TASK run on GaAsO4 (space group I-4) finished: hole mass (harmonic mean over directions) = 3.673 m_e
TASK run on silver sulfide (Ag2S) (space group Cmcm) (remark: doubtful) finished: hole mass (harmonic mean over directions) = 1.068 m_e [lab value: Ag2S (α, monoclinic, P21/c): hole mass 7.8 m_e (density-of-states)]
TASK run on RbCu3O2 (space group P-3m1) (remark: doubtful) finished: hole mass (harmonic mean over directions) = 0.970 m_e
GGA-PBEsol run on SiTeS (space group I212121) finished: hole mass (harmonic mean over directions) = 0.623 m_e, shear modulus (Hill average) = 14.96 GPa, Young's modulus (Hill average) = 36.52 GPa, highest zone-centre vibration of the computed cell = 499.8 cm⁻¹, energy of mixing from SiS2 and SiTe2 in the I-42d structure = 32.29 meV/atom, Poisson's ratio (Hill average) = 0.221
N12 run on C16H8F6O6S2 (space group P-1), at a pressure of 1.5 GPa (remark: doubtful) finished: hole mass (harmonic mean over directions) = 2.614 m_e
r2SCAN+D3(BJ) run on C8H9FN2O3 (space group P-1) (remark: doubtful) finished: hole mass (harmonic mean over directions) = 2.820 m_e
GGA-PBEsol run on BaInBO3F2 (space group P63/m) (remark: doubtful) finished: hole mass (harmonic mean over directions) = 2.763 m_e
r2SCAN-L run on C10H4Br4N2 (space group Cc), at a pressure of 2 GPa (remark: doubtful) finished: hole mass (harmonic mean over directions) = 9.171 m_e
r²SCAN run on K3RbHgP2 (space group R3m) (remark: doubtful) finished: hole mass (harmonic mean over directions) = 2.279 m_e
GGA-PBEsol run on sodium hexafluoroaluminate (Na3AlF6) (space group I4/mmm), at a pressure of 10 GPa (remark: doubtful) finished: hole mass (harmonic mean over directions) = 4.679 m_e
r²SCAN run on Cs2GeCl5Br (space group I4mm), +3% axial strain in the [001] direction finished: hole mass (harmonic mean over directions) = 1.612 m_e, energy relative to the unstrained cell = 0.844 meV/atom, uniaxial stress, positive in tension = 0.360 GPa
BLYP run on CaHfN2 (space group Pmmn) finished: hole mass (harmonic mean over directions) = 0.619 m_e, shear modulus (Hill average) = 28.98 GPa, Young's modulus (Hill average) = 80.24 GPa, Poisson's ratio (Hill average) = 0.384, longitudinal speed of sound in a polycrystal = 4.977 km/s
r²SCAN run on BaCa5O6 (space group C2/m), (001) biaxial strain, ε∥ = +3%, ε⊥ = 0 (remark: doubtful) finished: hole mass (harmonic mean over directions) = 1.027 m_e
GGA-PBEsol run on SnPtS4 (space group Imma) finished: hole mass (harmonic mean over directions) = 0.636 m_e
r²SCAN run on Rb2Pt3Se4 (space group Fmmm) finished: hole mass (harmonic mean over directions) = 0.748 m_e
r2SCAN+rVV10 run on TiPt2S6 (space group P-31m) finished: hole mass (harmonic mean over directions) = 0.559 m_e
HSE06 run on AgAuGa2Te4 (space group P1) (remark: doubtful: it relaxed to a cell whose proportions differ from the given one's by over 8%) finished: hole mass (harmonic mean over directions) = 0.630 m_e, energy of mixing from AuGaTe2 and AgGaTe2 in the P1 structure = 36.22 meV/atom
r2SCAN+D3(BJ) run on K2PI5 (space group I4mm) finished: hole mass (harmonic mean over directions) = 1.172 m_e
optPBE-vdW run on LaAuSe2 (space group Pc) finished: hole mass (harmonic mean over directions) = 0.871 m_e
r2SCAN-L run on La2AgAuO4 (space group P-1) (remark: doubtful) finished: hole mass (harmonic mean over directions) = 0.899 m_e
r²SCAN run on Li2InAlSe4 (space group I-4) finished: hole mass (harmonic mean over directions) = 0.658 m_e
GGA-PBEsol run on MgLa2HfO6 (space group R3) finished: hole mass (harmonic mean over directions) = 1.101 m_e, shear modulus (Hill average) = 58.21 GPa, Young's modulus (Hill average) = 149.1 GPa, elastic constant C11 = 243.5 GPa, elastic constant C12 = 143.9 GPa
GGA-PBEsol run on LiTaPtHg (space group F-43m) finished: hole mass (harmonic mean over directions) = 0.406 m_e, shear modulus (Hill average) = 56.10 GPa, Young's modulus (Hill average) = 151.8 GPa, elastic constant C11 = 203.0 GPa, elastic constant C12 = 157.0 GPa
SCAN+rVV10 run on ordered Cs0.5Rb0.5I (space group P4/mmm) (remark: doubtful) finished: hole mass (harmonic mean over directions) = 0.906 m_e